- Au2CaGeSe4 (space group I222, #23): r²SCAN + SOC (remark: The undoped crystal's own electrons and holes change the coefficient by 10 μV/K or more up to 10¹⁸ per cm³ at 900 K, and the second set's often at heavier doping and lower temperature too. Those values hang on the gap, and on giving electrons and holes the same relaxation time. r2SCAN usually makes a gap too narrow. HSE06 gives these bands a gap of 1.52 eV) undoped Seebeck coefficient (a, 600 K) -655 μV/K, undoped Seebeck coefficient (a, 900 K) -436 μV/K, undoped Seebeck coefficient (b, 600 K) -82 μV/K, undoped Seebeck coefficient (b, 900 K) -40 μV/K, undoped Seebeck coefficient (c, 600 K) 118 μV/K, undoped Seebeck coefficient (c, 900 K) 108 μV/K
- Pd3P2S8 (space group P-3m1, #164): r²SCAN + SOC undoped Seebeck coefficient (a, 900 K) -299 μV/K, undoped Seebeck coefficient (c, 900 K) -520 μV/K
- InCuTeS (space group I2_12_12_1, #24): HSE06 + SOC undoped Seebeck coefficient (a, 600 K) -281 μV/K, undoped Seebeck coefficient (a, 900 K) -209 μV/K, undoped Seebeck coefficient (b, 600 K) -341 μV/K, undoped Seebeck coefficient (b, 900 K) -228 μV/K, undoped Seebeck coefficient (c, 600 K) -431 μV/K, undoped Seebeck coefficient (c, 900 K) -298 μV/K
- BaAs2P (space group C2/m, #12): HSE06 + SOC undoped Seebeck coefficient (600 K) -150 μV/K, undoped Seebeck coefficient (900 K) -175 μV/K
- Li2MgPb (space group Fm-3m): HSE06 + SOC undoped Seebeck coefficient (300 K) 2 μV/K, undoped Seebeck coefficient (600 K) 3 μV/K, undoped Seebeck coefficient (900 K) 4 μV/K
- Cd3Se2S (space group Cc, #9): HSE06 + SOC undoped Seebeck coefficient (900 K) -650 μV/K
- PtHfSi (space group Pnma, #62): r²SCAN + SOC (remark: The undoped crystal's own electrons and holes change the coefficient by 10 μV/K or more up to 10²⁰ per cm³ at 300 K, up to 10²¹ at 600 K and up to 10²¹ at 900 K, and the second set's often at heavier doping and lower temperature too. Those values, of which some even have their sign reversed, hang on the overlap, and on giving electrons and holes the same relaxation time. HSE06 gives these bands no gap) undoped Seebeck coefficient (300 K) -5 μV/K, undoped Seebeck coefficient (600 K) -8 μV/K, undoped Seebeck coefficient (900 K) -19 μV/K
- CuAgO2 (space group C2/m, #12): HSE06 + SOC undoped Seebeck coefficient (best conducting, 600 K) 98 μV/K, undoped Seebeck coefficient (best conducting, 900 K) 57 μV/K, undoped Seebeck coefficient (second, 600 K) -624 μV/K, undoped Seebeck coefficient (second, 900 K) -472 μV/K, undoped Seebeck coefficient (third, 600 K) 190 μV/K, undoped Seebeck coefficient (third, 900 K) 88 μV/K
- YSeS (space group Immm): r²SCAN + SOC (remark: The undoped crystal's own electrons and holes change the coefficient by 10 μV/K or more up to 10¹⁸ per cm³ at 600 K and up to 10²⁰ at 900 K, and the second set's often at heavier doping and lower temperature too. Those values, of which some even have their sign reversed, hang on the gap, and on giving electrons and holes the same relaxation time. r2SCAN usually makes a gap too narrow. HSE06 gives these bands a gap of 1.24 eV) undoped Seebeck coefficient (600 K) -495 μV/K, undoped Seebeck coefficient (900 K) -360 μV/K
- GaCuSeS (space group Cc, #9): HSE06 + SOC undoped Seebeck coefficient (best conducting, 900 K) -502 μV/K, undoped Seebeck coefficient (second, 900 K) -706 μV/K, undoped Seebeck coefficient (third, 900 K) -630 μV/K
- PtCuPS2 (space group Cmc2_1, #36): HSE06 + SOC undoped Seebeck coefficient (a, 600 K) 187 μV/K, undoped Seebeck coefficient (a, 900 K) 116 μV/K, undoped Seebeck coefficient (b, 600 K) 19 μV/K, undoped Seebeck coefficient (b, 900 K) 35 μV/K, undoped Seebeck coefficient (c, 600 K) -150 μV/K, undoped Seebeck coefficient (c, 900 K) -88 μV/K
- Al2Te5 (space group C2/m, #12): r²SCAN + SOC (remark: The undoped crystal's own electrons and holes change the coefficient by 10 μV/K or more up to 10¹⁸ per cm³ at 900 K, and the second set's often at heavier doping and lower temperature too. Those values hang on the gap, and on giving electrons and holes the same relaxation time. r2SCAN usually makes a gap too narrow. HSE06 gives these bands a gap of 1.38 eV) undoped Seebeck coefficient (best conducting, 600 K) -180 μV/K, undoped Seebeck coefficient (best conducting, 900 K) -177 μV/K, undoped Seebeck coefficient (second, 600 K) -377 μV/K, undoped Seebeck coefficient (second, 900 K) -166 μV/K, undoped Seebeck coefficient (third, 600 K) 231 μV/K, undoped Seebeck coefficient (third, 900 K) 20 μV/K
- GaCd2CuTe4 (space group I-42m, #121): HSE06 + SOC undoped Seebeck coefficient (600 K) -584 μV/K, undoped Seebeck coefficient (900 K) -365 μV/K
- Bi2MgBa2 (space group Ibam, #72): HSE06 + SOC undoped Seebeck coefficient (a, 300 K) 34 μV/K, undoped Seebeck coefficient (a, 600 K) 61 μV/K, undoped Seebeck coefficient (a, 900 K) 1 μV/K, undoped Seebeck coefficient (b, 300 K) 113 μV/K, undoped Seebeck coefficient (b, 600 K) -44 μV/K, undoped Seebeck coefficient (b, 900 K) -85 μV/K
- kesterite SnZnAg2S4: r²SCAN + SOC (remark: The undoped crystal's own electrons and holes change the coefficient by 10 μV/K or more up to 10¹⁸ per cm³ at 900 K, and the second set's often at heavier doping and lower temperature too. Those values hang on the gap, and on giving electrons and holes the same relaxation time. r2SCAN usually makes a gap too narrow. HSE06 gives these bands a gap of 1.63 eV) undoped Seebeck coefficient (600 K) -568 μV/K, undoped Seebeck coefficient (900 K) -392 μV/K
- ZnAgLaAs2 (space group P3m1, #156): HSE06 + SOC undoped Seebeck coefficient (a, 600 K) 169 μV/K, undoped Seebeck coefficient (a, 900 K) 74 μV/K, undoped Seebeck coefficient (c, 600 K) -202 μV/K, undoped Seebeck coefficient (c, 900 K) -40 μV/K